Rb₂LiCmCl₆ (Fm3̄m)
functional: r2SCAN+rVV10
electron density of states mass: 17 m_e
effective density of conduction states at 300 K: 1.8e+21 per cm³
distance to the next conduction band of its spin: 0.15 eV
distance to the conduction bottom of the other spin: 1.05 eV
hole mass: 2.6 m_e
hole density of states mass: 9.6 m_e

C13H22N2O (P-1)
functional: r2SCAN+rVV10
electron density of states mass: 8.2 m_e
effective density of conduction states at 300 K: 5.9e+20 per cm³
distance to the next conduction band: 0.24 eV
hole density of states mass: 16 m_e
effective density of valence states at 300 K: 1.6e+21 per cm³
distance to the next valence band: 0.03 eV

Ca₂MgSnCl₈ (P2/m)
functional: r2SCAN+rVV10
electron density of states mass: 2.4 m_e
effective density of conduction states at 300 K: 9.3e+19 per cm³
distance to the next conduction band: 0.58 eV
hole mass: 1.0 m_e
hole density of states mass: 1.6 m_e
effective density of valence states at 300 K: 4.9e+19 per cm³

NaPTeO₅ (P1̄)
functional: r2SCAN
electron density of states mass: 2.4 m_e
effective density of conduction states at 300 K: 9.2e+19 per cm³
distance to the next conduction band: 0.70 eV
hole mass: 1.9 m_e
hole density of states mass: 3.9 m_e
effective density of valence states at 300 K: 1.9e+20 per cm³

Ra2MnWO6 (Fm-3m)
functional: r2SCAN+U
electron density of states mass: 3.2 m_e
effective density of conduction states at 300 K: 1.4e+20 per cm³
distance to the next conduction band of its spin: 0.31 eV
hole mass: 8.1 m_e
hole density of states mass: 18 m_e
effective density of valence states at 300 K: 1.8e+21 per cm³

Na₂TlHoI₆ (R3)
functional: r2SCAN+rVV10
electron density of states mass: 3.1 m_e
effective density of conduction states at 300 K: 1.4e+20 per cm³
distance to the next conduction band: 0.10 eV
hole mass: 1.9 m_e
hole density of states mass: 5.1 m_e
effective density of valence states at 300 K: 2.9e+20 per cm³

KCe₂Cl₄F₃ (Cmmm)
functional: r2SCAN+U
electron density of states mass: 12 m_e
effective density of conduction states at 300 K: 9.9e+20 per cm³
distance to the next conduction band of its spin: 0.00 eV
distance to the conduction bottom of the other spin: 0.83 eV
hole density of states mass: 22 m_e
effective density of valence states at 300 K: 2.6e+21 per cm³

Rb₂PbCeS₄ (P2/m)
functional: r2SCAN+rVV10
electron density of states mass: 24 m_e
effective density of conduction states at 300 K: 3e+21 per cm³
distance to the next conduction band: 0.00 eV
hole mass: 0.94 m_e
hole density of states mass: 1.2 m_e
effective density of valence states at 300 K: 3.3e+19 per cm³

Ag₃As₁₁ (Cm)
functional: r2SCAN+rVV10
electron density of states mass: 0.23 m_e
effective density of conduction states at 300 K: 2.7e+18 per cm³
distance to the next conduction band: 0.65 eV
hole mass: 0.45 m_e
hole density of states mass: 0.56 m_e
effective density of valence states at 300 K: 1e+19 per cm³

C₁₀H₁₄Cd₂Cl₄CuN₄O₈ (P1̄)
functional: r2SCAN+rVV10
electron density of states mass: 14 m_e
effective density of conduction states at 300 K: 1.4e+21 per cm³
distance to the next conduction band of its spin: 0.38 eV
distance to the conduction bottom of the other spin: 0.37 eV
hole mass within layers: 49 m_e
hole density of states mass: 10 m_e

Li2ThSnBr8 (P-1)
functional: r2SCAN+rVV10
electron density of states mass: 6.9 m_e
effective density of conduction states at 300 K: 4.6e+20 per cm³
distance to the next conduction band: 0.08 eV
hole mass: 1.6 m_e
hole density of states mass: 2.7 m_e
effective density of valence states at 300 K: 1.1e+20 per cm³

Na₂Ag₂ThSe₄ (C2/m)
functional: r2SCAN+rVV10
electron density of states mass: 0.43 m_e
effective density of conduction states at 300 K: 7.1e+18 per cm³
distance to the next conduction band: 0.24 eV
hole mass: 0.72 m_e
hole density of states mass: 1.2 m_e
effective density of valence states at 300 K: 3.4e+19 per cm³

PrLuSe₃ (Cmcm)
functional: r2SCAN+rVV10
electron density of states mass: 0.58 m_e
effective density of conduction states at 300 K: 1.1e+19 per cm³
distance to the next conduction band: 0.75 eV
hole mass: 0.60 m_e
hole density of states mass: 0.69 m_e
effective density of valence states at 300 K: 1.4e+19 per cm³

Ba11Os4O24 (I41/a)
functional: r2SCAN
electron density of states mass: 6.6 m_e
effective density of conduction states at 300 K: 4.2e+20 per cm³
distance to the next conduction band of its spin: 0.00 eV
hole mass: 20 m_e
hole density of states mass: 13 m_e
effective density of valence states at 300 K: 1.2e+21 per cm³

Ra₃Y₂Cu₂PtO₁₀ (C2/m)
functional: r2SCAN
electron density of states mass: 24 m_e
effective density of conduction states at 300 K: 3e+21 per cm³
distance to the next conduction band of its spin: 1.25 eV
hole mass: 4.9 m_e
hole density of states mass: 4.4 m_e
effective density of valence states at 300 K: 2.3e+20 per cm³

CrTcO4Cl (P-1)
functional: r2SCAN+U
electron density of states mass: 7.7 m_e
effective density of conduction states at 300 K: 5.3e+20 per cm³
distance to the next conduction band of its spin: 0.00 eV
hole mass: 7.0 m_e
hole density of states mass: 6.3 m_e
effective density of valence states at 300 K: 4e+20 per cm³

RbMgRhCl₆ (P312)
functional: r2SCAN+rVV10
electron density of states mass: 14 m_e
effective density of conduction states at 300 K: 1.3e+21 per cm³
distance to the next conduction band: 0.01 eV
hole mass: 12 m_e
hole density of states mass: 14 m_e
effective density of valence states at 300 K: 1.3e+21 per cm³

SrBiFeO₄ (P2₁/m)
functional: r2SCAN+U
electron density of states mass: 3.8 m_e
effective density of conduction states at 300 K: 1.9e+20 per cm³
distance to the next conduction band of its spin: 0.17 eV
hole mass: 11 m_e
hole density of states mass: 12 m_e
effective density of valence states at 300 K: 9.9e+20 per cm³

diindium pentatelluride (In₂Te₅) (I4/m)
functional: r2SCAN+rVV10
electron density of states mass: 0.74 m_e
effective density of conduction states at 300 K: 1.6e+19 per cm³
distance to the next conduction band: 0.55 eV
hole mass: 0.48 m_e
hole density of states mass: 2.0 m_e
effective density of valence states at 300 K: 7.1e+19 per cm³

Ca₃Y₂UAs₆ (C2/m)
functional: r2SCAN+rVV10
electron density of states mass: 13 m_e
effective density of conduction states at 300 K: 1.1e+21 per cm³
distance to the next conduction band: 0.14 eV
hole mass: 1.5 m_e
hole density of states mass: 4.3 m_e
effective density of valence states at 300 K: 2.2e+20 per cm³

C₁₀H₁₀Cl₂N₆O₂Zn (P2₁/m)
functional: r2SCAN+rVV10
electron density of states mass: 5.1 m_e
effective density of conduction states at 300 K: 2.9e+20 per cm³
distance to the next conduction band: 0.00 eV
hole mass: 5.1 m_e
hole density of states mass: 8.9 m_e
effective density of valence states at 300 K: 6.7e+20 per cm³

Cs₂NaZrOF₅ (I4mm)
functional: r2SCAN
electron density of states mass: 8.0 m_e
effective density of conduction states at 300 K: 5.7e+20 per cm³
distance to the next conduction band: 0.76 eV
hole mass: 3.4 m_e
hole density of states mass: 23 m_e
effective density of valence states at 300 K: 2.8e+21 per cm³

Zn₂Ta₂VO₈ (C2/c)
functional: r2SCAN+U
electron density of states mass: 5.8 m_e
effective density of conduction states at 300 K: 3.5e+20 per cm³
distance to the next conduction band of its spin: 0.01 eV
hole mass: 12 m_e
hole density of states mass: 15 m_e
effective density of valence states at 300 K: 1.4e+21 per cm³

NpNBr (R3̄m)
functional: r2SCAN+rVV10
electron density of states mass: 1.8 m_e
effective density of conduction states at 300 K: 6e+19 per cm³
distance to the next conduction band of its spin: 0.02 eV
hole mass: 1.9 m_e
hole density of states mass: 4.7 m_e
effective density of valence states at 300 K: 2.5e+20 per cm³

CsHgNbCl₆ (P312)
functional: r2SCAN+rVV10
electron density of states mass: 13 m_e
effective density of conduction states at 300 K: 1.2e+21 per cm³
distance to the next conduction band: 0.00 eV
hole mass: 14 m_e
hole density of states mass: 13 m_e
effective density of valence states at 300 K: 1.2e+21 per cm³

CaCoF6 (R-3)
functional: r2SCAN+U
electron density of states mass: 4.9 m_e
effective density of conduction states at 300 K: 2.7e+20 per cm³
distance to the next conduction band of its spin: 1.19 eV
distance to the conduction bottom of the other spin: 0.57 eV
hole mass: 6.6 m_e
hole density of states mass: 9.5 m_e

Fr₂NaGaF₆ (R3̄m)
functional: r2SCAN
electron density of states mass: 0.42 m_e
effective density of conduction states at 300 K: 6.8e+18 per cm³
distance to the next conduction band: 1.68 eV
hole mass: 11 m_e
hole density of states mass: 17 m_e
effective density of valence states at 300 K: 1.7e+21 per cm³

C₆H₅AsN₂S₂ (P1̄)
functional: r2SCAN+rVV10
electron density of states mass: 3.4 m_e
effective density of conduction states at 300 K: 1.6e+20 per cm³
distance to the next conduction band: 0.30 eV
hole mass: 2.3 m_e
hole density of states mass: 2.4 m_e
effective density of valence states at 300 K: 9.6e+19 per cm³

KVSe2 (R-3m)
functional: r2SCAN
electron density of states mass: 4.9 m_e
effective density of conduction states at 300 K: 2.8e+20 per cm³
distance to the next conduction band of its spin: 1.44 eV
distance to the conduction bottom of the other spin: 1.00 eV
hole mass: 2.2 m_e
hole density of states mass: 4.4 m_e

BaSrCd₂O₂S₂ (P3m1)
functional: r2SCAN
electron density of states mass: 0.28 m_e
effective density of conduction states at 300 K: 3.7e+18 per cm³
distance to the next conduction band: 0.64 eV
hole mass: 1.8 m_e
hole density of states mass: 2.7 m_e
effective density of valence states at 300 K: 1.1e+20 per cm³

Rb₂Hg₂SnTe₄ (C2/m)
functional: r2SCAN+rVV10
electron density of states mass: 0.72 m_e
effective density of conduction states at 300 K: 1.5e+19 per cm³
distance to the next conduction band: 0.44 eV
hole mass: 0.71 m_e
hole density of states mass: 2.8 m_e
effective density of valence states at 300 K: 1.2e+20 per cm³

Mg₂HgCdSe₄ (I4̄2m)
functional: r2SCAN+rVV10
electron density of states mass: 0.15 m_e
effective density of conduction states at 300 K: 1.5e+18 per cm³
distance to the next conduction band: 2.14 eV
hole mass: 0.91 m_e
hole density of states mass: 1.8 m_e
effective density of valence states at 300 K: 5.9e+19 per cm³